First-principles data

Within r2SCAN+rVV10, BaCl2 (P-62m) is found to have a mean Bader basin volume (Ba) of 25.7 Å³ and a mean Bader basin volume (Cl) of 30.3 Å³.
Within r2SCAN meta-GGA, Mg12La (I4/mmm, no. 139) is found to have a bulk modulus of 40 GPa.
Within r2SCAN meta-GGA, K2NiF4-type C2S (at T = 600 K) is found to have a lattice thermal conductivity of 7.9 W/(m K), an isotopically pure lattice thermal conductivity of 7.9 W/(m K), a lattice thermal conductivity in 100 nm grains of 6.5 W/(m K), a lattice thermal diffusivity of 2.2 mm²/s, an isochoric heat capacity of 3.58 MJ/(m³ K) and a heat capacity weighted anharmonic linewidth percent of frequency of 3.8.
CrSbS4 (C2/m, no. 12) was studied in HSE06 hybrid DFT, where its electronic permittivity equals 7.64, its refractive index equals 2.76, its birefringence equals 0.777, its reflectance below the gap equals 0.220 and its electronic polarisability equals 20.8 Å³ per formula unit.
orthorhombic BiVO4 (001)/RuP2 (001) was studied in r2SCAN+rVV10, where its work of separation equals 1.43 J/m², its shortest distance across equals 1.71 Å and its interface dipole equals 0.0904 eV.
Mo2Zr (P63/mmc, no. 194) was studied in r2SCAN meta-GGA, where its colour CIELAB (L*) equals 82, its colour CIELAB (a*) equals 2, its colour CIELAB (b*) equals 2 and its colour CIELAB (C*) equals 3.
Within r2SCAN+rVV10, Gd4Se3S4 (C2/m, no. 12) is found to have a largest spin moment within a sphere of 6.96 μB and a best other order less best altermagnet of -1.1 meV per magnetic atom.
Within r2SCAN+rVV10, Ca(111) on CoSi(110) (FeSi structure) is found to have a spacing of 1.76 Å.
Within r2SCAN+rVV10 shifted to the HSE06 gap, ReK2Cl5F (I4mm, no. 107) is found to have a refractive index at long wavelengths of 1.79, an electronic permittivity of 3.21, a refractive index at 589 nm of 1.84, a birefringence at long wavelengths of 0.078, a birefringence at 589 nm of 0.095 and a Abbe number of 21.
magnesium selenide (P42/mnm, no. 136) (+1.6% (100) biaxial strain) was studied in DFT (PBEsol), where its lowest optical phonon at the zone centre (negative if imaginary) equals 30.67 cm⁻¹, its mean electronic relative permittivity equals 4.615 and its long-wavelength refractive index (mean over directions) equals 2.148. Measurements on unstrained MgSe (phase not stated) find a refractive index of 2.44 (at 589 nm). Measurements on unstrained MgSe (rock-salt, Fm-3m) find an electronic permittivity of 5.95.
AuTi (P4/mmm, no. 123) was studied in r2SCAN meta-GGA, where its mean Bader basin volume (Ti) equals 11.0 Å³ and its mean Bader basin volume (Au) equals 22.9 Å³.
Within HSE06 hybrid DFT, HfFe2Ge (Fm-3m, no. 225) is found to have a calculated band gap of 0.74 eV.
Ga3Mn4V2C3 (C2/c, no. 15) was studied in r2SCAN meta-GGA, where its plasma frequency equals 1.73 eV, its rms Fermi velocity equals 1.62 ×10⁵ m/s, its resistivity times mean free path equals 29.5 ×10⁻¹⁶ Ω m², its lowest plasma frequency equals 1.18 eV, its highest plasma frequency equals 2.02 eV and its resistivity times mean free path along best axis equals 22.5 ×10⁻¹⁶ Ω m².
Bi2AcTl3Te6 (C2/m, no. 12) was studied in r2SCAN+rVV10, where its electrons per atom (filled shells, Tl 6s) equals 1.9, its band centre from the valence band top (filled shells, Tl 6s) equals -4.80 eV, its electrons per atom (filled shells, Tl 6p) equals 1.1, its electrons per atom (filled shells, Bi 6s) equals 2.0, its band centre from the valence band top (filled shells, Bi 6s) equals -10.76 eV and its electrons per atom (filled shells, Bi 6p) equals 2.5.
Al2Pd2MgSc (P-3m1, no. 164) was studied in r2SCAN meta-GGA, where its field gradient Vzz (Al) equals 3.70 ×10²¹ V/m², its field gradient's asymmetry (Al) equals 0.00, its quadrupole coupling size (Al) equals 13.1 MHz and its highest NQR line (Al) equals 3.94 MHz.
Within HSE06 hybrid DFT, the (101) surface of L10 AuCu (P4/mmm) (15.5 Å film) is found to have a calculated band gap of 0.00 eV.
Pd4LaSr2Ge4 (Immm, no. 71) was studied in r2SCAN meta-GGA, where its electrons per atom (filled shells, La 5d) equals 1.9, its band centre from the Fermi level (filled shells, La 5d) equals -2.36 eV, its electrons per atom (filled shells, La 4f) equals 0.2, its band centre from the Fermi level (filled shells, La 4f) equals -1.66 eV, its electrons per atom (filled shells, Pd 4d) equals 9.4 and its band centre from the Fermi level (filled shells, Pd 4d) equals -3.38 eV.
Within r2SCAN meta-GGA, Ru8ScY3 (R3m, no. 160) is found to have a site moments (Sc) of -0.09 μB.
Within PBEsol+SOC, LaGe2Al2 (I4/mmm, no. 139) is found to have a density of states within about 0.2 eV of the Fermi level of 0.423 states/eV per atom.
Heusler InZrAu2 was studied in r2SCAN meta-GGA, where its unscreened plasma energy of free electrons equals 5.30 eV, its lowest plasmon equals 12.46 eV, its plasmonic quality −ε1/ε2 at 633 nm equals 0.05, its sunlight absorbed by an opaque piece equals 42 %, its daylight through a 10 nm film equals 20 % and its mean interband ε2 from 800 to 2500 nm equals 19.
GaInZn3O6 (R3m, no. 160) was studied in r2SCAN meta-GGA, where its mean longitudinal polar phonon equals 65 meV.
TiCr4La4BaO15 (Cmmm, no. 65) was studied in r2SCAN+U, where its energy above hull equals 29 meV/atom and its density equals 6.65 g/cm³.
Nickel substituting for copper (NiCu) in CuBa2O2F (R-3m, no. 166) (substituted fraction x = 1/7) was studied in BEEF-vdW, where its net spin moment of the cell equals 0.999 μB and its largest spin moment on one atom equals 0.801 μB.
Within r2SCAN meta-GGA, Ga2CrV5 (P-4m2, no. 115) is found to have an elastic constant (C11) of 247 GPa, an elastic constant (C12) of 71.6 GPa, an elastic constant (C13) of 64.4 GPa, an elastic constant (C33) of 259 GPa, an elastic constant (C44) of 77.1 GPa and an elastic constant (C66) of 77.8 GPa.